r2SCAN+rVV10 run on WSn8Cd7Cu16Te16S16 (Cm) finished: modulus of elasticity in shear = 19 GPa, E = 51 GPa
r2SCAN+rVV10 run on In5Sb6 (P-3m1) finished: modulus of elasticity in shear = 15 GPa, E = 41 GPa
r²SCAN run on CoPt (P4/nmm) finished: modulus of elasticity in shear = 92.1 GPa, E = 245 GPa, Poisson's ratio ν = 0.33, crystal density = 16 g cm⁻³, hydrostatic bulk modulus = 240 GPa, universal elastic anisotropy index = 0.84; vs experiment: CoPt (phase not stated): Young's modulus 196.13 GPa (tempered after quenching, partly ordered); CoPt (phase not stated): density 15.74 g/cm³ (annealed, partially ordered)
r²SCAN run on TaFe2Si (Fm-3m) finished: modulus of elasticity in shear = 116 GPa, E = 297 GPa
r²SCAN run on ScCaSe2 (P4/nmm) finished: modulus of elasticity in shear = 42.4 GPa, E = 105 GPa, Poisson's ratio ν = 0.23, crystal density = 4.39 g cm⁻³, hydrostatic bulk modulus = 65.5 GPa, universal elastic anisotropy index = 0.77
r2SCAN+rVV10 run on C12H12NO2P (P21) finished: modulus of elasticity in shear = 6.4 GPa, E = 16.3 GPa, Poisson's ratio ν = 0.27, crystal density = 1.43 g cm⁻³, hydrostatic bulk modulus = 11.5 GPa, universal elastic anisotropy index = 4.3
r²SCAN run on Mg6In5Al (Immm) finished: modulus of elasticity in shear = 22.1 GPa, E = 57.7 GPa, Poisson's ratio ν = 0.30, crystal density = 4.69 g cm⁻³, hydrostatic bulk modulus = 49.2 GPa, universal elastic anisotropy index = 0.20
r2SCAN+rVV10 run on SbSBr (Pnma) finished: modulus of elasticity in shear = 13 GPa, E = 33 GPa